First-principles data

zinc blende magnesium selenide | full matrix elements in PBEsol, on HSE06's bands | full-matrix-element electron mobility: 320 cm²/(V s) | hole mobility calculated with full matrix elements: 17 cm²/(V s)
MgKP (space group #129) | full matrix elements in PBEsol, on HSE06's bands | full-matrix-element electron mobility: 210 cm²/(V s)